DFT results

r²SCAN run on Ca₂InZn₇ in #115 finished: elastic constant (C11) = 90.7 GPa, elastic constant (C12) = 31.4 GPa, elastic constant (C13) = 55.5 GPa, elastic constant (C33) = 81.2 GPa, elastic constant (C44) = 27.7 GPa, elastic constant (C66) = 26.3 GPa
r²SCAN run on antiperovskite CInNd₃ finished: absorption of a small sphere in water (400 to 700 nm) = 15 μm²/μm³, absorption of a small sphere in water (700 to 1350 nm) = 5.2 μm²/μm³
r2SCAN with HSE06 band edges run on calcium ferrite-type magnesium aluminum oxide in #62, Al antisite on the Mg site finished: zero phonon line (hole capture at charge 0) = 5.83 eV, relaxation energy (hole capture at charge 0) = 1.67 eV, mean phonon energy (hole capture at charge 0) = 75 meV, lower bound on the Huang Rhys factor (hole capture at charge 0) = 22.3, classical barrier to nonradiative capture (hole capture at charge 0) = 2.59 eV, emission peak if radiative (hole capture at charge 0) = 4.16 eV
HSE run on AuPdScZn in #216, neutral Pd antisite on the Zn site, 32-atom cell finished: density of states within about 0.4 eV of the Fermi level = 0.393 states/eV per atom